Calculated properties

With r²SCAN, we obtain for TlBS$_3$ in P2$_1$/c an elastic constant (C46) of -0.2 GPa.

Calculations on CdGe$_2$O$_5$ in P$\bar{1}$ with r²SCAN yield an elastic constant (C11) of 256 GPa, an elastic constant (C12) of 110 GPa, an elastic constant (C13) of 101 GPa, an elastic constant (C22) of 245 GPa, an elastic constant (C23) of 104 GPa and an elastic constant (C33) of 280 GPa.

Calculations on Y4SbAs3 in Cmmm with r2SCAN+rVV10 yield an elastic constant (C44) of 39.5 GPa, an elastic constant (C55) of 80.9 GPa and an elastic constant (C66) of 39.4 GPa.

Calculations on MnZr$_3$Se$_6$ in R$\bar{3}$ with r²SCAN yield an elastic constant (C15) of 6.1 GPa.

Calculations on Pd$_2$PtTe$_6$ in C2/m with r2SCAN+rVV10 (remark: elastically unstable) yield an elastic constant (C44) of 13.8 GPa, an elastic constant (C55) of 28.0 GPa, an elastic constant (C66) of 10.2 GPa, an elastic constant (C15) of 10.0 GPa, an elastic constant (C25) of 13.1 GPa and an elastic constant (C35) of 9.9 GPa.

Calculations on Sm2AlGe6 in C2/m with r²SCAN yield an elastic constant (C44) of 55.7 GPa, an elastic constant (C55) of 50.3 GPa, an elastic constant (C66) of 49.4 GPa, an elastic constant (C15) of 3.5 GPa, an elastic constant (C25) of -2.1 GPa and an elastic constant (C35) of 0.5 GPa.

With r2SCAN+rVV10, we obtain for RbBi$_3$S$_5$ in Pnma an elastic constant (C11) of 50.9 GPa, an elastic constant (C12) of 23.6 GPa, an elastic constant (C13) of 27.3 GPa, an elastic constant (C22) of 78.7 GPa, an elastic constant (C23) of 23.8 GPa and an elastic constant (C33) of 48.8 GPa.

With r²SCAN, we obtain for CuMg$_2$Ta$_2$O$_8$ in C2/c (remark: elastically unstable) an elastic constant (C44) of 34.0 GPa, an elastic constant (C55) of 64.3 GPa, an elastic constant (C66) of -14.8 GPa, an elastic constant (C15) of 27.7 GPa, an elastic constant (C25) of 8.1 GPa and an elastic constant (C35) of 38.8 GPa.

Calculations on HfSnO4 in I41md with r²SCAN yield an elastic constant (C11) of 435 GPa, an elastic constant (C12) of 21.2 GPa, an elastic constant (C13) of 157 GPa, an elastic constant (C33) of 433 GPa, an elastic constant (C44) of 104 GPa and an elastic constant (C66) of 41.2 GPa.

Calculations on ordered Mg$_{1.5}$Zn$_{1.5}$Al$_4$ in Immm with r²SCAN yield an elastic constant (C11) of 104 GPa, an elastic constant (C12) of 71.6 GPa, an elastic constant (C13) of 48.3 GPa, an elastic constant (C22) of 87.6 GPa, an elastic constant (C23) of 44.7 GPa and an elastic constant (C33) of 92.5 GPa.

With r²SCAN, we obtain for MgNiAl in Imma an elastic constant (C44) of 78.0 GPa, an elastic constant (C55) of 75.8 GPa and an elastic constant (C66) of 59.0 GPa.

With r²SCAN, we obtain for Zr$_3$RhAu$_2$Al$_3$ in P$\bar{6}$2m an elastic constant (C11) of 229 GPa, an elastic constant (C12) of 96.5 GPa, an elastic constant (C13) of 121 GPa, an elastic constant (C33) of 214 GPa and an elastic constant (C44) of 97.2 GPa.

With r²SCAN, we obtain for La(SeO$_3$)F in P2$_1$/c an elastic constant (C44) of 18.2 GPa, an elastic constant (C55) of 20.9 GPa, an elastic constant (C66) of 23.7 GPa, an elastic constant (C15) of -3.2 GPa, an elastic constant (C25) of -11.0 GPa and an elastic constant (C35) of -18.4 GPa.

With r2SCAN+rVV10, we obtain for SrHfTe$_3$ in C2/m an elastic constant (C46) of 5.2 GPa.

Calculations on Ba$_2$RuO$_5$ in I4mm with r²SCAN yield an elastic constant (C11) of 107 GPa, an elastic constant (C12) of 46.1 GPa, an elastic constant (C13) of 31.8 GPa, an elastic constant (C33) of 73.5 GPa, an elastic constant (C44) of 17.2 GPa and an elastic constant (C66) of 21.3 GPa.

With r²SCAN, we obtain for Mn$_{13}$Fe$_3$ in Amm2 an elastic constant (C11) of 126 GPa, an elastic constant (C12) of 73.1 GPa, an elastic constant (C13) of 77.5 GPa, an elastic constant (C22) of 169 GPa, an elastic constant (C23) of 16.3 GPa and an elastic constant (C33) of 169 GPa.